Calculations on the (001) face of Ga₂Al intermetallic in P4/mmm (6.1-Å-thick slab) with r2SCAN+D3(BJ) yield a density of states within about 0.2 eV of the Fermi level of 0.403 states/eV per atom.
With GGA-PBEsol, we obtain for the manganese cobalt aluminum germanide Mn₂Co₄AlGe in P4/mmm (uniaxially strained by +3% along [001], zero transverse strain) a density of states within about 0.2 eV of the Fermi level of 0.433 states/eV per atom, a spin polarisation near the Fermi level of 89.99 %, a largest spin moment on one atom of 2.766 μB, an energy relative to the unstrained cell of 8.863 meV/atom and a uniaxial stress, positive in tension of 8.290 GPa.
Calculations on CaGa₃Al intermetallic in I4mm (at 2 GPa) with r²SCAN yield a density of states within about 0.2 eV of the Fermi level of 0.169 states/eV per atom.
Calculations on the manganese indium tin oxide MnIn₂SnO₆ in R3 (+1.5% isotropic strain within the (101̄0) plane) with r2SCAN-L yield a density of states within about 0.2 eV of the Fermi level of 0.176 states/eV per atom, a spin polarisation near the Fermi level of 97.47 % and a largest spin moment on one atom of 4.505 μB.
With HSE12s+SOC, we obtain for BaSrAu₂ intermetallic in P4/mmm a density of states within about 0.2 eV of the Fermi level of 0.555 states/eV per atom.
Calculations on the barium chromium fluoride BaCrF₆ in R3̄m (at 4 GPa) with GGA-PBEsol yield a density of states within about 0.2 eV of the Fermi level of 0.890 states/eV per atom, a spin polarisation near the Fermi level of 100 % and a largest spin moment on one atom of 1.685 μB.
With HSE, we obtain for ZrNbVN3 in Cm a density of states within about 0.2 eV of the Fermi level of 0.449 states/eV per atom.
With r²SCAN, we obtain for the tantalum vanadium molybdenum phosphide TaVMoP₃ in Cm a density of states within about 0.2 eV of the Fermi level of 0.444 states/eV per atom, a Drude plasma energy (mean over directions) of 3.281 eV and a resistivity times mean free path, ρλ (mean over directions) of 17.97 10⁻¹⁶ Ω m².
Calculations on TaAu₃ intermetallic in P4/mmm with WC yield a density of states within about 0.2 eV of the Fermi level of 0.543 states/eV per atom and a mean Fermi velocity of 6.539 10⁵ m/s.
Calculations on RuAl5 in P-3m1 with HSE yield a density of states within about 0.2 eV of the Fermi level of 0.327 states/eV per atom.
With GGA-PBEsol, we obtain for Hg₂BC₂ in I4/mmm a density of states within about 0.2 eV of the Fermi level of 0.243 states/eV per atom, an elastic constant C11 of 178.7 GPa, an elastic constant C12 of 112.2 GPa, an elastic constant C13 of 58.08 GPa, an elastic constant C33 of 165.3 GPa and an elastic constant C44 of 24.09 GPa.
With PBEsol+SOC, we obtain for CoPt₃ intermetallic in P4/nmm a density of states within about 0.2 eV of the Fermi level of 1.329 states/eV per atom, a largest spin moment on one atom of 1.792 μB and a largest orbital moment on one atom, in size of 0.059 μB. As measured, CoPt3 (L1_2 ordered, Pm-3m) has an ordered moment of 1.64 μB (for Co, bulk, chemically ordered, polarized neutron scattering).